Calculations on ordered Ti0.75Zr0.25O2 in P-4m2, tetragonal with r2SCAN yield a conventional cell volume of 122.5 Å³, a number of atoms in the cell of 12 and a volume per atom of 10.21 Å³.
With MACE-MPA-0 (machine-learned potential), we obtain for LuO14Sc5Ta2 in C2, monoclinic a conventional cell volume of 528.9 Å³ and a number of atoms in the cell of 44.
With MACE-MPA-0 (machine-learned potential), we obtain for Mo2NbSi2V3 in Pmm2, orthorhombic a conventional cell volume of 115.1 Å³ and a number of atoms in the cell of 8.
Calculations on MgO2Zn in Pc, monoclinic with PBEsol yield a conventional cell volume of 189.6 Å³ and a number of formula units Z of 4.